{"compound": "SnH5C2PO3", "space_group": "Cc", "method": "r2SCAN+rVV10", "field gradient Vzz (Sn) [×10²¹ V/m²]": -25.6, "field gradient's asymmetry (Sn)": 0.19, "field gradient Vzz (P) [×10²¹ V/m²]": -3.11, "field gradient's asymmetry (P)": 0.21}
{"compound": "cubic Li2S(111)/monoclinic PbTi3O7(101)", "method": "r2SCAN+rVV10", "work of separation [J/m²]": 0.646, "shortest distance across [Å]": 1.95, "interface dipole [eV]": -0.973}
{"compound": "Ca3Zn2Si4", "space_group": "C2/m", "method": "r2SCAN", "reflectance (450 nm) [%]": 42, "reflectance (550 nm) [%]": 43, "reflectance (633 nm) [%]": 39, "reflectance (650 nm) [%]": 39}
{"compound": "BaAg2SnSeS3", "space_group": "P1", "system": "S on Se's site, in the growth that favours it most", "method": "r2SCAN+rVV10 with HSE06 band edges", "remark": "further charges may be stable", "formation energy with Fermi level at valence band top (charge 0) [eV]": -0.05}
{"compound": "CsGeAt3", "space_group": "R3m", "method": "r2SCAN+rVV10", "calculated band gap [eV]": 0.65}
{"compound": "Fe3Co", "space_group": "P-1", "method": "r2SCAN", "site moments (Co) [μB]": 1.95}
{"compound": "glassy tantalum barium oxide (Ta0.95Ba0.05O2.425)", "method": "r2SCAN with HSE06's shift", "remark": "a learned potential made the glass", "calculated Tauc gap [eV]": 4.593, "refractive index at 633 nm": 2.079}
{"compound": "Na3AgPu2S6", "space_group": "C2/m", "method": "r2SCAN", "effective density of valence states at 300 K [per cm³]": 5.5e+19, "distance to the next valence band of its spin [eV]": 0.25, "distance to the valence top of the other spin [eV]": 0.40}